rhombohedral BaSrBiSbO$_{6}$ (No. 146) by HSE06 → V/N 15.2 Å^3/atom
orthorhombic HgCdSe$_{2}$ (No. 31), neutral selenium vacancy ($\mathrm{V_{Se}}$), Wyckoff position 2a at (0, 0.08, 0.62), Se-rich limit by r2SCAN+rVV10 → energy of formation with atoms fixed at their unrelaxed positions 1.99 eV, net moment change 0.0 μB
tetragonal TaMnNi$_{2}$ (No. 139) by PBEsol → formation energy per atom -0.22 eV atom⁻¹
monoclinic BaY$_{4}$Ge$_{3}$Si$_{2}$O$_{17}$ (No. 11), species: H2O Si by HSE06 → energy liberated on incorporation of H$_{2}$O 0.60 eV per molecule, gravimetric H$_{2}$O uptake in the first step 0.00 %, driving force (−ΔE) for reaction with solid Si 3.63 eV per Si atom, first-stage gravimetric Si uptake capacity 8.1 %
triclinic C$_{2}$H$_{8}$NNaO$_{6}$P$_{2}$ (No. 2), chlorine at the oxygen position ($\mathrm{Cl_{O}}$), Wyck. 2i, x/a = 0.24, y/b = 0.47, z/c = 0.63 by r2SCAN+rVV10 with HSE06 band edges → (+/-) transition level above the valence band 4.42 eV, (+/-) transition level below the conduction band 2.81 eV
tetragonal MnIr$_{4}$ (No. 87) by PBEsol → ħω_p for each spin channel 3.5 eV, Fermi-level DOS for each spin direction 0.43 per eV per atom, electron-phonon coupling strength for carriers of either spin 0.45, transport electron-phonon coupling constant for each spin channel 0.46
tetragonal PtAlTaO$_{6}$ (No. 102) by r²SCAN (remark: without LO-TO splitting) → maximum zone-center phonon frequency (no LO-TO splitting) 839 cm^-1
tetragonal TiO$_{2}$ (No. 141) by PBEsol → electron band mass 0.92 m_0 [experimental value: TiO2 (anatase, I41/amd): electron mass = 1 m_e (single crystal)]